Ba2As [I4/mmm] / PET-MAD-S 1.6 (machine-learned potential) / conventional cell volume (12 atoms) 455.0 Å³
Sc5Ga2N7 [R-3m] / PET-MAD-S 1.6 (machine-learned potential) / conventional cell volume (hexagonal axes, Z = 3) 450.1 Å³
NaGe3P3 [Pmc21] / MS2 / conventional cell volume (Z = 2) 314.6 Å³
Cd6SSeTe4 [Cm] / vdW-DF2 / conventional cell volume (24 atoms) 889.3 Å³
MgY4La15 [P4/mmm] / r²SCAN / conventional cell volume 742.8 Å³ / number of formula units Z 1
InAlPAs [R3m] / SCAN / conventional cell volume (hexagonal axes) 289.2 Å³ / number of atoms in the cell 12
Pt2GdSi [Pnma] / PBE+U / conventional cell volume 289.1 Å³ / number of atoms in the cell 16 / volume per atom 18.07 Å³
InSb [P4/nmm] / PBE+D3(BJ) / conventional cell volume (4 atoms) 110.3 Å³ / volume per atom 27.58 Å³
GeSc2Se2Te2 [Imm2] / PET-OMAD-S (machine-learned potential) / conventional cell volume (14 atoms) 355.9 Å³
SnMn2O4 [P4322] / r2SCAN+U / conventional cell volume 352.2 Å³ / number of formula units Z 4 / volume per atom 12.58 Å³
SrVF6 [Fm-3m] / PET-OMat-S (machine-learned potential) / conventional cell volume 642.7 Å³ / number of atoms in the cell 32
AlScLa2O6 [C2/m] / GGA-PBEsol / conventional cell volume 238.9 Å³ / number of atoms in the cell 20
Bi4Pd3Ce3 [I-43d] / GGA-PBE / conventional cell volume (40 atoms) 1020 Å³
Ca3Ti2O7 [Cmc21] / PET-OMAD-S (machine-learned potential) / conventional cell volume (Z = 4) 563.8 Å³ / volume per atom 11.75 Å³
Ga2AlSb3 [Cm] / GGA-PBEsol / conventional cell volume 691.8 Å³ / number of atoms in the cell 24
K3BiMn2O6 [Fddd] / PBE+U / conventional cell volume 1442 Å³ / number of atoms in the cell 96
alpha-cristobalite SiO2 [P43212] / LDA / conventional cell volume (12 atoms) 166.6 Å³
Nb3ZrC4 [R-3m] / GGA-PBEsol / conventional cell volume (hexagonal axes) 273.4 Å³ / number of atoms in the cell 24
Au2NiSn [P4/mmm] / GGA-PBEsol / conventional cell volume 65.63 Å³ / number of atoms in the cell 4 / volume per atom 16.41 Å³
ZnCdSeTe [R3m] / PET-OMat-S (machine-learned potential) / conventional cell volume (hexagonal axes, 12 atoms) 356.4 Å³
dhcp Al / PET-OMAD-S (machine-learned potential) / conventional cell volume 64.96 Å³ / number of atoms in the cell 4
Hg2Zn2Cd2S3Se3 [Cm] / Stillinger-Weber (force field) / conventional cell volume 591.1 Å³ / number of formula units Z 2
CdTm2S4 [Fd-3m] / rVV10 / conventional cell volume 1408 Å³ / number of atoms in the cell 56
InSn [C2/m] / TM / conventional cell volume 101.8 Å³ / number of atoms in the cell 4 / volume per atom 25.45 Å³
Hg7Ti6N3 [R-3m] / r²SCAN / conventional cell volume (hexagonal axes) 805.0 Å³ / number of atoms in the cell 48
CeK2RbI6 [R3] / r2SCAN+U / conventional cell volume (hexagonal axes) 1536 Å³ / number of atoms in the cell 30
CoBaF4 [Cmc21] / PBE+D3 / conventional cell volume (Z = 4) 363.8 Å³
HgIn2Se4 [I-42m] / r²SCAN / conventional cell volume (14 atoms) 407.8 Å³ / volume per atom 29.13 Å³
CuSc3Zr4N8 [R-3m] / r²SCAN / conventional cell volume (hexagonal axes) 561.6 Å³ / number of formula units Z 3 / volume per atom 11.70 Å³
Sc2AgCsS4 [R-3m] / r2SCAN+rVV10 / conventional cell volume (hexagonal axes) 533.0 Å³ / number of formula units Z 3 / volume per atom 22.21 Å³
cubic K2SiH6 [Fm-3m] / r²SCAN / conventional cell volume 466.6 Å³ / number of formula units Z 4
GeO2 [C2/m] / rigid-ion Morse (force field) / conventional cell volume (Z = 6) 178.2 Å³